Pt6FeV (space group No. 123) was studied in r2SCAN meta-GGA, where its absorptive part ε_2 of the interband dielectric function averaged from 800 to 2500 nm equals 54.

Hf2MoAl (space group P4/mmm) was studied in r2SCAN meta-GGA, where its absorptive part ε_2 of the interband dielectric function averaged from 800 to 2500 nm equals 23.

CuCa2Ge3 (space group No. 25) was studied in r2SCAN meta-GGA, where its absorptive part ε_2 of the interband dielectric function averaged from 800 to 2500 nm equals 15.

CuScAs2 (space group No. 139) was studied in r2SCAN meta-GGA, where its absorptive part ε_2 of the interband dielectric function averaged from 800 to 2500 nm equals 19.